First-principles data

* Sr$_8$In$_2$P in P-1, neutral In self-interstitial (In$_{\mathrm{i}}$), 33-atom host supercell, chemical potentials taken from the elemental phases: r²SCAN+SOC (remark: doubtful: it includes the strain energy of another functional's geometry) defect formation enthalpy ΔH$_f$ -0.75 eV
* GdBi$_2$O$_4$Cl in P4/mmm, neutral Bi vacancy defect (v$_{\mathrm{Bi}}$), μ_Bi at the Bi-rich limit: DFT-r2SCAN defect formation enthalpy ΔH$_f$ 6.12 eV